formula  symmetry  method  result
Mg3Au2Ge  P4/mmm  DFT (r2SCAN)  unit cell volume (Z = 1) 107.8 Å³; volume per atom 17.96 Å³
orthorhombic tungsten hexafluoride (WF<sub>6</sub>)  Pnma  r2SCAN+rVV10  unit cell volume (28 atoms) 378.0 Å³
monoclinic ordered Sn<sub>0.75</sub>Ge<sub>0.25</sub>Se  Cm  rev-vdW-DF2  unit cell volume 434.0 Å³; number of atoms in the cell 16; volume per atom 27.13 Å³
hexagonal Au1 Se2  P6<sub>3</sub>/mmc  DFT (r2SCAN)  unit cell volume 146.9 Å³; number of formula units Z 2; volume per atom 24.48 Å³
tetragonal vanadyl phosphate (VO(PO<sub>4</sub>))  P4/nmm  r2SCAN+rVV10  unit cell volume 159.0 Å³; number of atoms in the cell 14; volume per atom 11.36 Å³
W3Zn2CdAl6  Fmmm  hybrid DFT (HSE06)  unit cell volume (Z = 4) 729.6 Å³; volume per atom 15.20 Å³
tetragonal strontium orthogermanate (Sr<sub>2</sub>GeO<sub>4</sub>)  I4/mmm  vdW-DF-C09  unit cell volume (14 atoms) 183.9 Å³
B1 indium arsenide  -  r2SCAN+D4  unit cell volume (8 atoms) 181.5 Å³; volume per atom 22.68 Å³
YCoNi  Imma  DFT (r2SCAN)  unit cell volume (Z = 4) 184.0 Å³; volume per atom 15.33 Å³
orthorhombic lutetium scandate (LuScO<sub>3</sub>)  Pnma  DFT (PBE)  unit cell volume 245.5 Å³; number of atoms in the cell 20
rhombohedral Ir1 Sr2 Zn1  R3m  r2SCAN+rVV10  unit cell volume (hexagonal axes, Z = 3) 383.4 Å³
tetragonal Nb7 Sn1  I4/mmm  GFN1-xTB (tight binding)  unit cell volume 295.4 Å³; number of formula units Z 2; volume per atom 18.46 Å³